vacancy-ordered double perovskite Rb2SnBr6 in Fm-3m; r2SCAN+rVV10; volume of the conventional unit cell (36 atoms) 1186 Å³
La3OTe2 in C2/m; BEEF-vdW; unit cell volume 336.5 Å³; number of formula units Z 2; volume per atom 28.04 Å³
MnNi2Pt in I-4m2; SevenNet-0 (machine-learned potential) (remark: not the ground state); conventional cell volume 101.6 Å³; number of atoms in the cell 8; volume per atom 12.70 Å³
Bi5Te4 in P-3m1; optB86b-vdW; unit cell volume (Z = 1) 310.1 Å³
aluminum trifluoride (AlF3) in Cmmm; r²SCAN; unit cell volume 198.7 Å³; number of formula units Z 4; volume per atom 12.42 Å³
Mo6GeSi in Pm-3; PET-MAD-S 1.6 (machine-learned potential); unit-cell volume (8 atoms) 118.9 Å³
BGaNP in Pmc21; r²SCAN; unit-cell volume 94.57 Å³; number of atoms in the cell 8
Sc2Te4Zr in Cmmm; HSE12; unit-cell volume (Z = 2) 386.3 Å³